According to r2SCAN, tetragonal Ag3Te (I4/mmm) has a unit-cell volume of 333.1 Å³ and a number of atoms in the cell of 16. At the PBEsol level, orthorhombic ordered PbZr0.5Hf0.5O3 (Pmm2) shows a unit-cell volume of 142.8 Å³ and a number of atoms in the cell of 10. At the PBEsol+U level, tetragonal BaAgSn3 (I4mm) shows a unit-cell volume of 280.0 Å³, a number of atoms in the cell of 10 and a volume per atom of 28.00 Å³. According to PBEsol, orthorhombic ordered VSi1.5Ge0.5 (Amm2) has a unit-cell volume of 156.5 Å³, a number of atoms in the cell of 12 and a volume per atom of 13.04 Å³. According to r²SCAN+SOC, tetragonal Pt3In (I4/mmm) has a unit-cell volume (Z = 2) of 130.3 Å³ and a volume per atom of 16.29 Å³. At the r²SCAN+rVV10 level, monoclinic C6H7Br2N (P2_1/c) shows a unit-cell volume of 762.9 Å³ and a number of atoms in the cell of 64. At the r²SCANh level, In2Si2O7 (Pnma) shows a unit-cell volume of 509.1 Å³, a number of formula units Z of 4 and a volume per atom of 11.57 Å³. At the r2SCAN level, orthorhombic YScInN3 (Imm2) shows a unit-cell volume (Z = 2) of 155.6 Å³ and a volume per atom of 12.97 Å³. According to HSE06, LaAgIn5 (P4/mmm) has a unit-cell volume (Z = 1) of 182.0 Å³. At the r²SCAN+D4 level, KNaZnO2 (C2/c) shows a unit-cell volume of 296.0 Å³ and a number of formula units Z of 4. According to MACE-MPA-0 (machine-learned potential), rhombohedral MnPt2Al4 (R-3m) has a unit-cell volume (hexagonal axes) of 323.3 Å³ and a number of formula units Z of 3. According to r2SCAN, rhombohedral MgPd5Al3Si (R3m) has a unit-cell volume (hexagonal axes) of 429.9 Å³ and a number of formula units Z of 3. According to PBEsol, monoclinic ordered Hf0.5Ti0.5O2 (P2_1) has a unit-cell volume (12 atoms) of 124.9 Å³. At the r2SCAN level, rhombohedral Ca2Pd6Sb (R-3m) shows a unit-cell volume (hexagonal axes) of 516.2 Å³ and a number of formula units Z of 3. At the WC level, ScInGaBN4 (P2/m) shows a unit-cell volume (8 atoms) of 103.0 Å³. At the r²SCAN+rVV10 level, rhombohedral AgTaWO6 (R3) shows a unit-cell volume (hexagonal axes, 27 atoms) of 344.0 Å³.